Calculated properties

MACE-MPA-0 (machine-learned potential) gives monoclinic Ba2O6PbSn (space group C2/m, monoclinic) a bulk elastic modulus of 118 GPa.

DFT (PBEsol) gives MgLu2SiO6 (space group R-3) a bulk elastic modulus of 158 GPa.